Within r2SCAN, monoclinic Gd$_5$As$_2$O$_{10}$I (#12) (at a temperature of 300 K) is found to have a lattice thermal conductivity within one 100 nm grain (a) of 2.1 W/(m K), a lattice thermal conductivity within one 100 nm grain (b) of 2.6 W/(m K) and a lattice thermal conductivity within one 100 nm grain (c) of 1.4 W/(m K).
rhombohedral CaVO$_2$ (#166) (at a temperature of 300 K) was studied in r2SCAN+U, where its lattice thermal conductivity within one 100 nm grain (a) equals 20 W/(m K), its lattice thermal conductivity within one 100 nm grain (b) equals 20 W/(m K) and its lattice thermal conductivity within one 100 nm grain (c) equals 15 W/(m K).
Within r2SCAN, hexagonal Sr$_3$FeN$_3$ (#176) (at a temperature of 300 K) (remark: metallic, and in good metals electrons carry most of the heat; the lattice part leaves out scattering by electrons, so may be too high) is found to have a lattice thermal conductivity within one 100 nm grain (a) of 2.2 W/(m K), a lattice thermal conductivity within one 100 nm grain (b) of 2.2 W/(m K) and a lattice thermal conductivity within one 100 nm grain (c) of 4.0 W/(m K).
Within r2SCAN+U, orthorhombic SnVO$_4$ (#65) (at a temperature of 300 K) is found to have a lattice thermal conductivity within one 100 nm grain (a) of 14 W/(m K), a lattice thermal conductivity within one 100 nm grain (b) of 9.6 W/(m K) and a lattice thermal conductivity within one 100 nm grain (c) of 19 W/(m K).
InAlSeS2 (Cmc21) (at 300 K) was studied in r2SCAN+rVV10, where its lattice thermal conductivity within one 100 nm grain (a) equals 4.4 W/(m K), its lattice thermal conductivity within one 100 nm grain (b) equals 0.53 W/(m K) and its lattice thermal conductivity within one 100 nm grain (c) equals 3.1 W/(m K).
trigonal AlGeSe$_3$ (#162) (at a temperature of 600 K) was studied in r2SCAN+rVV10, where its lattice thermal conductivity within one 100 nm grain (a) equals 3.1 W/(m K), its lattice thermal conductivity within one 100 nm grain (b) equals 3.1 W/(m K) and its lattice thermal conductivity within one 100 nm grain (c) equals 0.50 W/(m K).
orthorhombic SrInAs (#62) (at a temperature of 300 K) was studied in r2SCAN+rVV10 (remark: metallic, and in good metals electrons carry most of the heat; the lattice part leaves out scattering by electrons, so may be too high), where its lattice thermal conductivity within one 100 nm grain (a) equals 0.97 W/(m K), its lattice thermal conductivity within one 100 nm grain (b) equals 1.8 W/(m K) and its lattice thermal conductivity within one 100 nm grain (c) equals 1.1 W/(m K).
monoclinic BaMg$_2$Al$_2$N$_4$ (#8) (at a temperature of 300 K) was studied in r2SCAN, where its lattice thermal conductivity within one 100 nm grain (a) equals 5.2 W/(m K), its lattice thermal conductivity within one 100 nm grain (b) equals 11 W/(m K) and its lattice thermal conductivity within one 100 nm grain (c) equals 4.9 W/(m K).
Within r2SCAN, trigonal AgZnScF$_6$ (#163) (at a temperature of 300 K) is found to have a lattice thermal conductivity within one 100 nm grain (a) of 1.6 W/(m K), a lattice thermal conductivity within one 100 nm grain (b) of 1.6 W/(m K) and a lattice thermal conductivity within one 100 nm grain (c) of 0.89 W/(m K).
monoclinic SrSO$_3$ (#11) (at a temperature of 600 K) was studied in r2SCAN, where its lattice thermal conductivity within one 100 nm grain (a) equals 1.4 W/(m K), its lattice thermal conductivity within one 100 nm grain (b) equals 1.2 W/(m K) and its lattice thermal conductivity within one 100 nm grain (c) equals 1.0 W/(m K).
Within r2SCAN, trigonal Ba$_3$Rh$_2$HfO$_9$ (#164) (at a temperature of 300 K) (remark: metallic, and in good metals electrons carry most of the heat; the lattice part leaves out scattering by electrons, so may be too high) is found to have a lattice thermal conductivity within one 100 nm grain (a) of 3.1 W/(m K), a lattice thermal conductivity within one 100 nm grain (b) of 3.1 W/(m K) and a lattice thermal conductivity within one 100 nm grain (c) of 2.7 W/(m K).
Ag2TiTeO6 (R3) (at 300 K) was studied in r2SCAN, where its lattice thermal conductivity within one 100 nm grain (a) equals 1.7 W/(m K), its lattice thermal conductivity within one 100 nm grain (b) equals 1.7 W/(m K) and its lattice thermal conductivity within one 100 nm grain (c) equals 0.72 W/(m K).
Within r2SCAN, alpha-LaS2 (P21/c) (at 300 K) is found to have a lattice thermal conductivity within one 100 nm grain (a) of 2.0 W/(m K), a lattice thermal conductivity within one 100 nm grain (b) of 2.5 W/(m K) and a lattice thermal conductivity within one 100 nm grain (c) of 2.1 W/(m K).
rhombohedral Sr$_7$Zr(BO$_3$)$_6$ (#148) (at a temperature of 300 K) was studied in r2SCAN, where its lattice thermal conductivity within one 100 nm grain (a) equals 0.91 W/(m K), its lattice thermal conductivity within one 100 nm grain (b) equals 0.91 W/(m K) and its lattice thermal conductivity within one 100 nm grain (c) equals 1.2 W/(m K).
Co4Nb2O9 (P-3c1) (at 300 K) was studied in r2SCAN+U, where its lattice thermal conductivity within one 100 nm grain (a) equals 3.5 W/(m K), its lattice thermal conductivity within one 100 nm grain (b) equals 3.5 W/(m K) and its lattice thermal conductivity within one 100 nm grain (c) equals 3.1 W/(m K).
monoclinic Sr$_2$Ca(BO$_3$)$_2$ (#12) (at a temperature of 300 K) was studied in r2SCAN, where its lattice thermal conductivity within one 100 nm grain (a) equals 2.9 W/(m K), its lattice thermal conductivity within one 100 nm grain (b) equals 2.1 W/(m K) and its lattice thermal conductivity within one 100 nm grain (c) equals 2.2 W/(m K).
Within r2SCAN, tetragonal Mg$_3$P$_2$ (#137) (at a temperature of 300 K) is found to have a lattice thermal conductivity within one 100 nm grain (a) of 3.3 W/(m K), a lattice thermal conductivity within one 100 nm grain (b) of 3.3 W/(m K) and a lattice thermal conductivity within one 100 nm grain (c) of 2.8 W/(m K).
tetragonal Ti$_2$Pt$_2$InBi (#122) (at a temperature of 600 K) was studied in r2SCAN, where its lattice thermal conductivity within one 100 nm grain (a) equals 2.4 W/(m K), its lattice thermal conductivity within one 100 nm grain (b) equals 2.4 W/(m K) and its lattice thermal conductivity within one 100 nm grain (c) equals 2.2 W/(m K).
ZrVO4 (C2/m) (at 300 K) was studied in r2SCAN+U, where its lattice thermal conductivity within one 100 nm grain (a) equals 4.3 W/(m K), its lattice thermal conductivity within one 100 nm grain (b) equals 5.3 W/(m K) and its lattice thermal conductivity within one 100 nm grain (c) equals 3.6 W/(m K).
monoclinic PdP$_2$ (#15) (at a temperature of 300 K) was studied in r2SCAN, where its lattice thermal conductivity within one 100 nm grain (a) equals 12 W/(m K), its lattice thermal conductivity within one 100 nm grain (b) equals 18 W/(m K) and its lattice thermal conductivity within one 100 nm grain (c) equals 19 W/(m K).
Within r2SCAN, rhombohedral Zr$_2$Ru$_3$Sb$_2$ (#160) (at a temperature of 600 K) is found to have a lattice thermal conductivity within one 100 nm grain (a) of 4.6 W/(m K), a lattice thermal conductivity within one 100 nm grain (b) of 4.6 W/(m K) and a lattice thermal conductivity within one 100 nm grain (c) of 3.9 W/(m K).
Within r2SCAN, α-BeH$_2$ (at a temperature of 300 K) is found to have a lattice thermal conductivity within one 100 nm grain (a) of 7.9 W/(m K), a lattice thermal conductivity within one 100 nm grain (b) of 10 W/(m K) and a lattice thermal conductivity within one 100 nm grain (c) of 14 W/(m K).
Within r2SCAN, monoclinic FeSbSe (#14) (at a temperature of 600 K) is found to have a lattice thermal conductivity within one 100 nm grain (a) of 5.0 W/(m K), a lattice thermal conductivity within one 100 nm grain (b) of 5.0 W/(m K) and a lattice thermal conductivity within one 100 nm grain (c) of 5.1 W/(m K).
orthorhombic CeS$_2$ (#62) (at a temperature of 300 K) was studied in r2SCAN, where its lattice thermal conductivity within one 100 nm grain (a) equals 2.2 W/(m K), its lattice thermal conductivity within one 100 nm grain (b) equals 1.5 W/(m K) and its lattice thermal conductivity within one 100 nm grain (c) equals 2.4 W/(m K).
tetragonal ordered AlAs$_{0.5}$P$_{0.5}$ (#122) (at a temperature of 600 K) was studied in r2SCAN, where its lattice thermal conductivity within one 100 nm grain (a) equals 8.7 W/(m K), its lattice thermal conductivity within one 100 nm grain (b) equals 8.7 W/(m K) and its lattice thermal conductivity within one 100 nm grain (c) equals 8.2 W/(m K).
Within r2SCAN, hexagonal Ba$_5$Os$_3$O$_{15}$Cl (#185) (at a temperature of 300 K) is found to have a lattice thermal conductivity within one 100 nm grain (a) of 0.67 W/(m K), a lattice thermal conductivity within one 100 nm grain (b) of 0.67 W/(m K) and a lattice thermal conductivity within one 100 nm grain (c) of 0.92 W/(m K).
Within r2SCAN+rVV10, monoclinic RbSn$_4$S$_8$ (#12) (at a temperature of 600 K) (remark: metallic, and in good metals electrons carry most of the heat; the lattice part leaves out scattering by electrons, so may be too high) is found to have a lattice thermal conductivity within one 100 nm grain (a) of 1.4 W/(m K), a lattice thermal conductivity within one 100 nm grain (b) of 1.5 W/(m K) and a lattice thermal conductivity within one 100 nm grain (c) of 0.65 W/(m K).
Zn4MnS5 (P3m1) (at 300 K) was studied in r2SCAN, where its lattice thermal conductivity within one 100 nm grain (a) equals 8.1 W/(m K), its lattice thermal conductivity within one 100 nm grain (b) equals 8.1 W/(m K) and its lattice thermal conductivity within one 100 nm grain (c) equals 4.8 W/(m K).
triclinic MnNbO$_3$ (#2) (at a temperature of 600 K) was studied in r2SCAN+U, where its lattice thermal conductivity within one 100 nm grain (a) equals 3.0 W/(m K), its lattice thermal conductivity within one 100 nm grain (b) equals 3.0 W/(m K) and its lattice thermal conductivity within one 100 nm grain (c) equals 2.5 W/(m K).
Mn2CrVSe6 (R3) (at 300 K) was studied in r2SCAN (remark: metallic, and in good metals electrons carry most of the heat; the lattice part leaves out scattering by electrons, so may be too high), where its lattice thermal conductivity within one 100 nm grain (a) equals 2.9 W/(m K), its lattice thermal conductivity within one 100 nm grain (b) equals 2.9 W/(m K) and its lattice thermal conductivity within one 100 nm grain (c) equals 3.8 W/(m K).
rhombohedral Bi$_2$AlCrO$_6$ (#146) (at a temperature of 600 K) was studied in r2SCAN+U, where its lattice thermal conductivity within one 100 nm grain (a) equals 2.0 W/(m K), its lattice thermal conductivity within one 100 nm grain (b) equals 2.0 W/(m K) and its lattice thermal conductivity within one 100 nm grain (c) equals 1.9 W/(m K).
Within r2SCAN+U, orthorhombic Ca$_2$Cr$_2$O$_5$ (#46) (at a temperature of 300 K) is found to have a lattice thermal conductivity within one 100 nm grain (a) of 3.0 W/(m K), a lattice thermal conductivity within one 100 nm grain (b) of 3.2 W/(m K) and a lattice thermal conductivity within one 100 nm grain (c) of 2.9 W/(m K).